Simulation summary

Formula; Space group; Theory; Result
tetragonal NiAg₂Zn₅; I4/mmm, #139; r²SCAN; "plasma frequency 7.45 eV; root-mean-square Fermi velocity 9.96 ×10⁵ m/s; resistivity–mean free path product (ρλ) 9.23 ×10⁻¹⁶ Ω m²; lowest Drude plasma frequency 6.67 eV; maximum Drude plasma frequency 7.80 eV; ρλ product along the best axis 8.52 ×10⁻¹⁶ Ω m²"
orthorhombic VFe₃Pt₄; Pmma, #51; r²SCAN; "plasma frequency 3.80 eV; root-mean-square Fermi velocity 3.65 ×10⁵ m/s; resistivity–mean free path product (ρλ) 14.6 ×10⁻¹⁶ Ω m²; lowest Drude plasma frequency 3.47 eV; maximum Drude plasma frequency 4.12 eV; ρλ product along the best axis 13.3 ×10⁻¹⁶ Ω m²"
orthorhombic NiPtZn₂; Pmmn, #59; r²SCAN; "plasma frequency 6.41 eV; root-mean-square Fermi velocity 7.63 ×10⁵ m/s; resistivity–mean free path product (ρλ) 9.57 ×10⁻¹⁶ Ω m²; lowest Drude plasma frequency 5.48 eV; maximum Drude plasma frequency 6.97 eV; ρλ product along the best axis 7.67 ×10⁻¹⁶ Ω m²"
Pd8SbTe2; C2/m; r²SCAN; "plasma frequency 4.05 eV; root-mean-square Fermi velocity 4.96 ×10⁵ m/s; resistivity–mean free path product (ρλ) 16.1 ×10⁻¹⁶ Ω m²; lowest Drude plasma frequency 3.05 eV; maximum Drude plasma frequency 4.51 eV; ρλ product along the best axis 13.7 ×10⁻¹⁶ Ω m²"
orthorhombic Mg₂HfIr₃; Cmmm, #65; r²SCAN; "plasma frequency 5.52 eV; root-mean-square Fermi velocity 8.43 ×10⁵ m/s; resistivity–mean free path product (ρλ) 14.2 ×10⁻¹⁶ Ω m²; lowest Drude plasma frequency 5.45 eV; maximum Drude plasma frequency 5.61 eV; ρλ product along the best axis 13.8 ×10⁻¹⁶ Ω m²"
tetragonal YbTaRu₂; P4/mmm, #123; r²SCAN; "plasma frequency 4.25 eV; root-mean-square Fermi velocity 3.19 ×10⁵ m/s; resistivity–mean free path product (ρλ) 14.4 ×10⁻¹⁶ Ω m²; lowest Drude plasma frequency 3.65 eV; maximum Drude plasma frequency 4.53 eV; ρλ product along the best axis 13.2 ×10⁻¹⁶ Ω m²"
tetragonal Y₄TiIr₅; P4/mmm, #123; r²SCAN; "plasma frequency 3.63 eV; root-mean-square Fermi velocity 5.04 ×10⁵ m/s; resistivity–mean free path product (ρλ) 21.6 ×10⁻¹⁶ Ω m²; lowest Drude plasma frequency 3.02 eV; maximum Drude plasma frequency 3.90 eV; ρλ product along the best axis 20.9 ×10⁻¹⁶ Ω m²"
tetragonal V₃CrMn₄; P4/mmm, #123; r²SCAN; "plasma frequency 4.36 eV; root-mean-square Fermi velocity 4.65 ×10⁵ m/s; resistivity–mean free path product (ρλ) 14.2 ×10⁻¹⁶ Ω m²; lowest Drude plasma frequency 4.25 eV; maximum Drude plasma frequency 4.56 eV; ρλ product along the best axis 14.2 ×10⁻¹⁶ Ω m²"
monoclinic Hf₂ZrPd₄Sb₄; Pm, #6; r²SCAN; "plasma frequency 1.17 eV; root-mean-square Fermi velocity 2.72 ×10⁵ m/s; resistivity–mean free path product (ρλ) 107 ×10⁻¹⁶ Ω m²; lowest Drude plasma frequency 0.63 eV; maximum Drude plasma frequency 1.60 eV; ρλ product along the best axis 62.3 ×10⁻¹⁶ Ω m²"
VCoAl5; P4/mmm; r²SCAN; "plasma frequency 3.12 eV; root-mean-square Fermi velocity 4.37 ×10⁵ m/s; resistivity–mean free path product (ρλ) 23.1 ×10⁻¹⁶ Ω m²; lowest Drude plasma frequency 2.91 eV; maximum Drude plasma frequency 3.22 eV; ρλ product along the best axis 22.1 ×10⁻¹⁶ Ω m²"
monoclinic LaAcCuS₄; P2₁/m, #11; r²SCAN; "plasma frequency 2.84 eV; root-mean-square Fermi velocity 8.75 ×10⁵ m/s; resistivity–mean free path product (ρλ) 53.3 ×10⁻¹⁶ Ω m²; lowest Drude plasma frequency 0.07 eV; maximum Drude plasma frequency 4.91 eV; ρλ product along the best axis 17.8 ×10⁻¹⁶ Ω m²"
Fe6NiP4; P-6m2; r²SCAN; "plasma frequency 1.87 eV; root-mean-square Fermi velocity 1.75 ×10⁵ m/s; resistivity–mean free path product (ρλ) 28.6 ×10⁻¹⁶ Ω m²; lowest Drude plasma frequency 1.57 eV; maximum Drude plasma frequency 2.35 eV; ρλ product along the best axis 16.3 ×10⁻¹⁶ Ω m²"
orthorhombic RuIrGe₂; Pmc2₁, #26; r²SCAN; "plasma frequency 2.88 eV; root-mean-square Fermi velocity 4.02 ×10⁵ m/s; resistivity–mean free path product (ρλ) 24.6 ×10⁻¹⁶ Ω m²; lowest Drude plasma frequency 2.44 eV; maximum Drude plasma frequency 3.58 eV; ρλ product along the best axis 15.6 ×10⁻¹⁶ Ω m²"
tetragonal Y₃Ta₂N₆; I4/mmm, #139; r²SCAN; "plasma frequency 3.19 eV; root-mean-square Fermi velocity 7.24 ×10⁵ m/s; resistivity–mean free path product (ρλ) 35.4 ×10⁻¹⁶ Ω m²; lowest Drude plasma frequency 0.43 eV; maximum Drude plasma frequency 3.89 eV; ρλ product along the best axis 23.8 ×10⁻¹⁶ Ω m²"
monoclinic CaBiTiO₅; P2₁/c, #14; r²SCAN; "plasma frequency 0.74 eV; root-mean-square Fermi velocity 1.59 ×10⁵ m/s; resistivity–mean free path product (ρλ) 158 ×10⁻¹⁶ Ω m²; lowest Drude plasma frequency 0.30 eV; maximum Drude plasma frequency 0.95 eV; ρλ product along the best axis 102 ×10⁻¹⁶ Ω m²"
hexagonal Nb₄C₂BiS; P6̄m2, #187; r²SCAN; "plasma frequency 4.49 eV; root-mean-square Fermi velocity 4.88 ×10⁵ m/s; resistivity–mean free path product (ρλ) 13.0 ×10⁻¹⁶ Ω m²; lowest Drude plasma frequency 3.34 eV; maximum Drude plasma frequency 4.96 eV; ρλ product along the best axis 10.7 ×10⁻¹⁶ Ω m²"
cubic CuV₂Se₄; Fd3̄m, #227; r²SCAN; "plasma frequency 1.44 eV; root-mean-square Fermi velocity 1.70 ×10⁵ m/s; resistivity–mean free path product (ρλ) 49.0 ×10⁻¹⁶ Ω m²; spin polarisation of the current -10 %"
tetragonal ZrCo₂Ga₅; I4/mmm, #139; r²SCAN; "plasma frequency 3.64 eV; root-mean-square Fermi velocity 4.33 ×10⁵ m/s; resistivity–mean free path product (ρλ) 17.8 ×10⁻¹⁶ Ω m²; lowest Drude plasma frequency 3.01 eV; maximum Drude plasma frequency 3.91 eV; ρλ product along the best axis 15.4 ×10⁻¹⁶ Ω m²"
trigonal Ti₃TeSe₆; P3̄m1, #164; r2SCAN+rVV10; "plasma frequency 3.48 eV; root-mean-square Fermi velocity 5.97 ×10⁵ m/s; resistivity–mean free path product (ρλ) 31.3 ×10⁻¹⁶ Ω m²; lowest Drude plasma frequency 0.52 eV; maximum Drude plasma frequency 4.24 eV; ρλ product along the best axis 21.2 ×10⁻¹⁶ Ω m²"
tetragonal ScRh₄CuIn₂; P4/mmm, #123; r²SCAN; "plasma frequency 3.72 eV; root-mean-square Fermi velocity 4.53 ×10⁵ m/s; resistivity–mean free path product (ρλ) 17.3 ×10⁻¹⁶ Ω m²; lowest Drude plasma frequency 3.17 eV; maximum Drude plasma frequency 3.96 eV; ρλ product along the best axis 15.6 ×10⁻¹⁶ Ω m²"
orthorhombic VNi; Pmma, #51; r²SCAN; "plasma frequency 3.61 eV; root-mean-square Fermi velocity 3.16 ×10⁵ m/s; resistivity–mean free path product (ρλ) 12.9 ×10⁻¹⁶ Ω m²; lowest Drude plasma frequency 3.39 eV; maximum Drude plasma frequency 3.83 eV; ρλ product along the best axis 12.1 ×10⁻¹⁶ Ω m²"
tetragonal Ti₅Mn₃; P4/mmm, #123; r²SCAN; "plasma frequency 3.59 eV; root-mean-square Fermi velocity 3.18 ×10⁵ m/s; resistivity–mean free path product (ρλ) 13.2 ×10⁻¹⁶ Ω m²; lowest Drude plasma frequency 2.34 eV; maximum Drude plasma frequency 4.07 eV; ρλ product along the best axis 10.1 ×10⁻¹⁶ Ω m²"
orthorhombic V₃Cr₃Si₂; Pmm2, #25; r²SCAN; "plasma frequency 2.79 eV; root-mean-square Fermi velocity 2.93 ×10⁵ m/s; resistivity–mean free path product (ρλ) 19.1 ×10⁻¹⁶ Ω m²; lowest Drude plasma frequency 2.24 eV; maximum Drude plasma frequency 3.50 eV; ρλ product along the best axis 12.3 ×10⁻¹⁶ Ω m²"
tetragonal CaRh₄As₂; P4₂/mnm, #136; r²SCAN; "plasma frequency 4.06 eV; root-mean-square Fermi velocity 4.54 ×10⁵ m/s; resistivity–mean free path product (ρλ) 14.1 ×10⁻¹⁶ Ω m²; lowest Drude plasma frequency 3.00 eV; maximum Drude plasma frequency 5.62 eV; ρλ product along the best axis 7.41 ×10⁻¹⁶ Ω m²"
tetragonal SrCa₂Zn; P4mm, #99; r²SCAN; "plasma frequency 3.83 eV; root-mean-square Fermi velocity 4.59 ×10⁵ m/s; resistivity–mean free path product (ρλ) 17.4 ×10⁻¹⁶ Ω m²; lowest Drude plasma frequency 3.73 eV; maximum Drude plasma frequency 4.03 eV; ρλ product along the best axis 16.4 ×10⁻¹⁶ Ω m²"
monoclinic TiV; Pm, #6; r²SCAN; "plasma frequency 1.71 eV; root-mean-square Fermi velocity 1.40 ×10⁵ m/s; resistivity–mean free path product (ρλ) 26.2 ×10⁻¹⁶ Ω m²; lowest Drude plasma frequency 1.62 eV; maximum Drude plasma frequency 1.76 eV; ρλ product along the best axis 24.4 ×10⁻¹⁶ Ω m²"
BaNiSi; Pnma; r²SCAN; "plasma frequency 1.84 eV; root-mean-square Fermi velocity 2.17 ×10⁵ m/s; resistivity–mean free path product (ρλ) 35.8 ×10⁻¹⁶ Ω m²; lowest Drude plasma frequency 1.40 eV; maximum Drude plasma frequency 2.31 eV; ρλ product along the best axis 26.5 ×10⁻¹⁶ Ω m²"
monoclinic Pd₅Ge; C2/m, #12; r²SCAN; "plasma frequency 3.57 eV; root-mean-square Fermi velocity 3.78 ×10⁵ m/s; resistivity–mean free path product (ρλ) 16.0 ×10⁻¹⁶ Ω m²; lowest Drude plasma frequency 3.36 eV; maximum Drude plasma frequency 3.85 eV; ρλ product along the best axis 14.7 ×10⁻¹⁶ Ω m²"
monoclinic Pd₃Cu₂Au₄; C2/m, #12; r²SCAN; "plasma frequency 5.88 eV; root-mean-square Fermi velocity 8.69 ×10⁵ m/s; resistivity–mean free path product (ρλ) 12.8 ×10⁻¹⁶ Ω m²; lowest Drude plasma frequency 5.15 eV; maximum Drude plasma frequency 6.43 eV; ρλ product along the best axis 10.6 ×10⁻¹⁶ Ω m²"
triclinic Bi₃MgZn₂O₈; P1̄, #2; r²SCAN; "plasma frequency 1.32 eV; root-mean-square Fermi velocity 2.19 ×10⁵ m/s; resistivity–mean free path product (ρλ) 67.1 ×10⁻¹⁶ Ω m²; lowest Drude plasma frequency 0.86 eV; maximum Drude plasma frequency 1.61 eV; ρλ product along the best axis 45.3 ×10⁻¹⁶ Ω m²"
orthorhombic Y₆MgRh₂; Immm, #71; r²SCAN; "plasma frequency 1.57 eV; root-mean-square Fermi velocity 1.57 ×10⁵ m/s; resistivity–mean free path product (ρλ) 34.7 ×10⁻¹⁶ Ω m²; lowest Drude plasma frequency 1.16 eV; maximum Drude plasma frequency 1.98 eV; ρλ product along the best axis 22.9 ×10⁻¹⁶ Ω m²"
orthorhombic LaRuZn₂; Pnma, #62; r²SCAN; "plasma frequency 2.61 eV; root-mean-square Fermi velocity 2.75 ×10⁵ m/s; resistivity–mean free path product (ρλ) 21.6 ×10⁻¹⁶ Ω m²; lowest Drude plasma frequency 1.54 eV; maximum Drude plasma frequency 3.25 eV; ρλ product along the best axis 13.4 ×10⁻¹⁶ Ω m²"